{"compound": "Hf3N4", "space_group": "C2/m", "method": "DFT-r2SCAN", "unit-cell volume (14 atoms) [Å³]": 182.1}